With DFT-PBEsol, we obtain for Ag3Cu3Pt2 in Fmmm, #69 (remark: doubtful: the cell and its end members may not have kept one structure) an E_mix (ref. PtCu3 and PtAg3, both Pm-3m) of 71.80 meV/atom.